tetragonal perovskite barium titanate
functional: PBE
cell volume (Z = 1): 67.20 Å³

Na2SrSnS4 (I-42m, no. 121)
functional: PBEsol
cell volume: 398.6 Å³
number of formula units Z: 2
volume per atom: 24.91 Å³